Simulation summary

CdZnSeTe (P3m1) by GGA-PBE -> cell volume 117.1 Å³, number of atoms in the cell 4
PbPtHfO4 (I4mm) by rVV10 -> unit cell volume (Z = 2) 206.3 Å³, volume per atom 14.73 Å³
monoclinic P2 S4 Sc8 Se1 Te1 (#12) by r²SCAN -> volume of the conventional unit cell 623.0 Å³, number of formula units Z 2
orthorhombic C15HClF10N2O2 (#36) by r²SCAN+rVV10 -> unit cell volume 1508 Å³, number of atoms in the cell 124
Ba2ZrSnO6 (P4/mmm) by GGA-PBE -> conventional cell volume 151.7 Å³, number of atoms in the cell 10
hexagonal silicon(IV) sulfide (SiS2) (#194) by PBE+D3(BJ) -> unit-cell volume (6 atoms) 104.6 Å³, volume per atom 17.44 Å³
AlB2-type chromium diboride by GGA-PBEsol -> unit-cell volume 22.18 Å³, number of atoms in the cell 3
monoclinic Mo4 N3 (#12) by HISS -> unit cell volume 148.2 Å³, number of atoms in the cell 14
cubic antiperovskite Ca3GeO (#221) by r²SCAN+D3(BJ) -> cell volume V 103.1 Å³, number of atoms in the cell 5, volume per atom 20.61 Å³
hexagonal B2 Co3 Pa1 (#191) by r²SCAN -> conventional cell volume 64.74 Å³, number of atoms in the cell 6, volume per atom 10.79 Å³
tetragonal Ru2 Ta1 Zr1 (#123) by r²SCAN -> unit cell volume 66.12 Å³, number of atoms in the cell 4, volume per atom 16.53 Å³
rhombohedral Al4 Bi3 In3 P4 (#160) by LDA -> unit-cell volume (hexagonal axes, Z = 3) 1079 Å³, volume per atom 25.69 Å³
AcHO2 (P21/m) by MACE-MPA-0 (machine-learned potential) -> volume of the unit cell (8 atoms) 121.9 Å³, volume per atom 15.24 Å³
LaZn2Al6 (P4/mmm) by r²SCAN -> unit-cell volume (9 atoms) 163.6 Å³
GeSSe (P3m1) by PBE+D3(BJ) -> unit cell volume (3 atoms) 62.34 Å³
monoclinic Au1 Nb2 Ta2 (#12) by r²SCAN -> unit cell volume 178.9 Å³, number of atoms in the cell 10